- Au2ScCa (Fm-3m, cubic): PBEsol unit cell volume (16 atoms) 328.0 Å³, volume per atom 20.50 Å³
- OsBi7Ag8F32 (C2/m, monoclinic): r2SCAN0 unit cell volume (96 atoms) 1435 Å³
- B7N4P3 (I-4m2, tetragonal): GFN1-xTB (tight binding) unit cell volume 231.8 Å³, number of atoms in the cell 28, volume per atom 8.277 Å³
- VMnBr6 (C2, monoclinic): r2SCAN+U+rVV10 unit cell volume (16 atoms) 445.4 Å³, volume per atom 27.84 Å³
- BaSeO3 (P21/m): r²SCAN unit cell volume (10 atoms) 175.1 Å³
- Zn2MgO3 (Imm2, orthorhombic): PBEsol unit cell volume 141.6 Å³, number of atoms in the cell 12
- Mg (elemental magnesium) (Fm-3m, cubic): optB88-vdW unit cell volume (4 atoms) 91.33 Å³
- NaB7C2 (P4/mmm, tetragonal): r2SCAN+rVV10 unit cell volume (20 atoms) 195.2 Å³
- Cu2ZnSnSe4 (I-42m): MS2 unit cell volume (Z = 2) 367.8 Å³
- ScTaFeCo (P4mm): SevenNet-l3i5 (machine-learned potential) unit cell volume (4 atoms) 59.32 Å³
- Ga3Fe5Ge2 (Cmcm, orthorhombic): r²SCAN unit cell volume (40 atoms) 550.8 Å³
- ZrZn6O8 (Fm-3m, cubic): SevenNet-l3i5 (machine-learned potential) unit cell volume 675.4 Å³, number of atoms in the cell 60, volume per atom 11.26 Å³
- TiHf (P4/mmm): r²SCAN unit cell volume 39.31 Å³, number of formula units Z 1
- Co2MgLa2 (Cmmm, orthorhombic): r²SCAN unit cell volume (10 atoms) 247.0 Å³
- InPdSr (P-62m, hexagonal): PET-OMat-S (machine-learned potential) unit cell volume 229.8 Å³, number of formula units Z 3, volume per atom 25.54 Å³
- TaN (tantalum(III) nitride) (P6_3/mmc, hexagonal): r²SCAN unit cell volume 43.18 Å³, number of atoms in the cell 4
- V3Cd2Ba2TlO12 (I4_1/acd, tetragonal): r²SCAN unit cell volume (Z = 8) 2445 Å³
- CaC2 (calcium dicarbide) (I4/mmm, tetragonal): PBEsol unit cell volume 92.84 Å³, number of atoms in the cell 6
- CoCuB2O5 (P-1, triclinic): r2SCAN+U unit cell volume (Z = 4) 356.4 Å³
- FeCo (Imma, orthorhombic): MACE-MPA-0 (machine-learned potential) unit cell volume 185.1 Å³, number of atoms in the cell 16
- TiAl (titanium monoaluminide) (P3m1, trigonal): PET-OMAD-S (machine-learned potential) unit cell volume 164.1 Å³, number of atoms in the cell 10
- Pd3Rb2Se4 (Fmmm, orthorhombic): PBEsol unit cell volume (Z = 4) 949.6 Å³
- LuMoO4 (P-1): r²SCAN unit cell volume 149.9 Å³, number of atoms in the cell 12, volume per atom 12.49 Å³
- ordered InGa0.5Al0.5O3 (Cm, monoclinic): WC unit cell volume 234.4 Å³, number of atoms in the cell 20